| Compound | Symmetry | Method | Result |
|---|---|---|---|
| Ga3BAs4 | R3m, rhombohedral | r2SCAN+D4 | unit cell volume (hexagonal axes, Z = 3) 485.8 Å³; volume per atom 20.24 Å³ |
| L12 NbRu3 | - | DFT-PBE | unit cell volume (Z = 1) 59.24 Å³ |
| CaBe8N6 | P-6, hexagonal | r2SCANh | unit cell volume 118.3 Å³; number of formula units Z 1 |
| xenotime yttrium phosphate | I4_1/amd, tetragonal | DFT (r2SCAN) | unit cell volume 287.3 Å³; number of atoms in the cell 24 |